We ran DFT (LDA) on zircon-type yttrium orthovanadate and found that its electron effective mass is 1.04 electron masses. We ran a dielectric-dependent hybrid + SOC on La0.5Y0.5Sc0.75In0.25O3/PbTi0.5Ge0.5O3 on SrTiO3(001) and found that its hole barrier from the first layer into the second is -0.770 eV, its computed first layer's gap is 6.597 eV and its computed second layer's gap is 3.288 eV. We ran revPBE0 on Al4InBAs6 (P3m1) and found that its volume is 22.4 Å³ per atom. When NpRh2Na3S6 (C2/m) is calculated with DFT-r2SCAN, the distance to the next valence band of its spin is 0.35 eV. We ran r2SCAN with hybrid band edges on amorphous Ta2O5 on 4H-SiC (remark: a learned potential made the glass) and found that its hole barrier is 2.079 eV. When tetragonal SnO2(100) grown on orthorhombic CaSc2O4(001) is calculated with r2SCAN+rVV10 with HSE06 band edges, the valence offset (film less substrate) is -1.26 eV and the conduction offset (film less substrate) is -3.60 eV. We ran DFT-HSE06 on Au3CsS2 (P-3m1) and found that its formation energy is -0.57 eV per atom. We ran DFT-r2SCAN on In2Zn3O6 (P1) and found that its formation energy is -1.69 eV per atom.